First-principles data

* FeF3 in P21/m: r2SCAN+U unit cell volume (Z = 10) 564.0 Å³, volume per atom 14.10 Å³
* tetragonal K2SbO3F in I4mm, No. 107: PBEsol unit cell volume (14 atoms) 210.9 Å³
* AlTi2N3 in Immm: r2SCAN unit cell volume 109.6 Å³, number of atoms in the cell 12, volume per atom 9.130 Å³
* orthorhombic La2Cu2AlInGa4 in Pmm2, No. 25: MACE-MPA-0 (machine-learned potential) conventional cell volume 203.4 Å³, number of formula units Z 1